{"compound": "PbCd3S4 (lead cadmium sulfide)", "space_group": "Pm, No. 6", "method": "HSE", "volume of the unit cell (8 atoms) [Å³]": 221.0}
{"compound": "IF5", "space_group": "Cmc21, No. 36", "method": "HSE06+D3", "volume of the unit cell [Å³]": 407.8, "number of atoms in the cell": 24, "volume per atom [Å³]": 16.99}